According to PBEsol, tetragonal LaLuGa2O6 [I-42m, #121] has a cell volume V (20 atoms) of 222.7 Å³. According to PET-OMat-S (machine-learned potential), orthorhombic Sn5S2Se3 [Immm, #71] has a cell volume V of 533.1 Å³ and a number of formula units Z of 2. At the HSE06 level, Y2Si [R-3m] shows a cell volume V (hexagonal axes) of 271.1 Å³ and a number of formula units Z of 3. According to r2SCAN+rVV10, CsCl-type CaHg has a cell volume V of 51.84 Å³ and a number of atoms in the cell of 2. At the MS-PBEl level, cubic Y2CuGa [Fm-3m, #225] shows a cell volume V (Z = 4) of 354.6 Å³. According to r2SCAN, hexagonal Li2Nb3O6H [P-6m2, #187] has a cell volume V of 113.3 Å³, a number of formula units Z of 1 and a volume per atom of 9.440 Å³. According to SevenNet-0 (machine-learned potential), cubic perovskite CaFeO3 [Pm-3m] has a cell volume V (Z = 1) of 56.64 Å³. At the PET-OMat-S (machine-learned potential) level, rhombohedral InGa3TlSb5 [R3m, #160] shows a cell volume V (hexagonal axes) of 993.2 Å³ and a number of formula units Z of 3. According to MACE-MPA-0 (machine-learned potential), rhombohedral Ta3Sb2 [R-3m, #166] has a cell volume V (hexagonal axes) of 618.7 Å³ and a number of formula units Z of 6. According to r2SCAN+rVV10, LiTlIn2Se4 [R-3m] has a cell volume V (hexagonal axes, Z = 3) of 574.3 Å³. At the r2SCAN+rVV10 level, rhombohedral AgGe2SbTe4 [R-3m, #166] shows a cell volume V (hexagonal axes) of 652.8 Å³, a number of atoms in the cell of 24 and a volume per atom of 27.20 Å³. According to AM05, orthorhombic Ba2SmInTe5 [Cmc21, #36] has a cell volume V (36 atoms) of 1297 Å³. According to r2SCAN, hexagonal LuMgIn [P-62m, #189] has a cell volume V (Z = 3) of 217.3 Å³. At the r2SCAN+rVV10 level, ilmenite-type NaBiO3 shows a cell volume V (hexagonal axes, 30 atoms) of 420.9 Å³. At the r2SCAN level, hexagonal CaLuNi2P2 [P63/mmc, #194] shows a cell volume V of 202.0 Å³ and a number of atoms in the cell of 12. At the MACE-MPA-0 (machine-learned potential) level, NbMoCo6 [P4/mmm] shows a cell volume V of 96.39 Å³, a number of formula units Z of 1 and a volume per atom of 12.05 Å³. According to r2SCAN, monoclinic Zr2IrSn [P21/m, #11] has a cell volume V (8 atoms) of 173.6 Å³. According to PBEsol, monoclinic PtAg3Cu4 [Cm, #8] has a cell volume V (16 atoms) of 223.1 Å³. At the PBEsol level, D03 Cu3Al shows a cell volume V (16 atoms) of 192.3 Å³ and a volume per atom of 12.02 Å³. At the r2SCAN level, tetragonal TiV3Cr8 [P-4m2, #115] shows a cell volume V of 149.6 Å³, a number of formula units Z of 1 and a volume per atom of 12.47 Å³. According to r2SCAN+D3(BJ)-ATM, hexagonal LaCu2Al [P63/mmc, #194] has a cell volume V of 156.7 Å³ and a number of formula units Z of 2. According to PET-OMat-S (machine-learned potential), monoclinic HfSi2N4 [Pm, #6] has a cell volume V (14 atoms) of 174.9 Å³. According to r2SCAN, triclinic Ca2La2MgTi3O12 [P1, #1] has a cell volume V (Z = 1) of 234.8 Å³ and a volume per atom of 11.74 Å³. According to HSE06, wolframite-type MgWO4 has a cell volume V (Z = 2) of 131.2 Å³.